First-principles data

[r²SCAN] SrAu2SnGe (P4/nmm): energy above hull = 0.0 meV/atom, cohesive energy = 3.71 eV/atom, states at Fermi level = 0.34 per eV per atom, unenhanced Sommerfeld coefficient = 4.05 mJ/(mol K²), density = 9.64 g/cm³, formation energy with spin-orbit coupling = -0.568 eV/atom